Simulation summary

## UHg₂ [P6/mmm, no. 191]
PET-OMat-S (machine-learned potential) results
volume of the unit cell (Z = 1): 70.24 Å³

## CaCuGe [P6₃/mmc, no. 194]
r²SCAN results
remark: doubtful: it relaxed to a cell whose proportions differ from the given one's by over 8%
cell volume V: 124.5 Å³
number of atoms in the cell: 6

## Ba₄CaMg₃ [Pmmm, no. 47]
r²SCAN results
volume of the conventional unit cell (Z = 1): 358.1 Å³

## ZnCdGa4O8 [F-43m]
GGA-PBEsol results
unit cell volume: 614.9 Å³
number of formula units Z: 4

## Ba₃La₄O₉ [R3, no. 146]
SevenNet-l3i5 (machine-learned potential) results
conventional cell volume (hexagonal axes): 966.8 Å³
number of atoms in the cell: 48

## BaSrHf₂Pt₄Bi₄ [R3m, no. 160]
PET-OMat-S (machine-learned potential) results
cell volume V (hexagonal axes): 990.2 Å³
number of formula units Z: 3
volume per atom: 27.50 Å³

## La₁₃Sm₃Mg₄Cu₄ [R3m, no. 160]
GGA-PBEsol results
cell volume V (hexagonal axes): 2102 Å³
number of atoms in the cell: 72

## ScSeBr [Pmmn, no. 59]
rev-vdW-DF2 results
cell volume V (6 atoms): 159.7 Å³

## MgGeTeO6 [P-31c]
r²SCAN results
cell volume V (Z = 2): 194.6 Å³

## LiPd [R-3m, no. 166]
r²SCAN results
volume of the conventional unit cell (hexagonal axes, 6 atoms): 82.38 Å³

## Zr₆C₄NO [C2/m, no. 12]
HISS results
unit-cell volume (Z = 2): 300.6 Å³

## KLi₅Se₃ [Imm2, no. 44]
r²SCAN+rVV10 results
cell volume V: 368.3 Å³
number of formula units Z: 2
volume per atom: 20.46 Å³

## Ag3ScO3 [P63/mmc]
r²SCAN results
unit cell volume: 196.3 Å³
number of atoms in the cell: 14
volume per atom: 14.02 Å³

## Pb₂NiN₂ [Fmmm, no. 69]
r²SCAN results
volume of the conventional unit cell: 357.8 Å³
number of formula units Z: 4

## CoSiP [Pmn2₁, no. 31]
GGA-PBE results
unit cell volume: 78.30 Å³
number of formula units Z: 2

## MgTaAs₂ [P6₃/mmc, no. 194]
r²SCAN results
conventional cell volume: 151.4 Å³
number of atoms in the cell: 8
volume per atom: 18.92 Å³